First-principles data

rhombohedral Al2AsIn3Sb4 in R3m, no. 160, external pressure of 1 GPa by PET-MAD-S 1.6+D3(BJ) (machine-learned potential) => wavenumber of the lowest-lying optical phonon at the Brillouin zone centre (negative if imaginary) 24.87 1/cm
AgGaCl3Br in P1, +1% uniaxial strain along [100] by HISS => wavenumber of the lowest-lying optical phonon at the Brillouin zone centre (negative if imaginary) 23.83 1/cm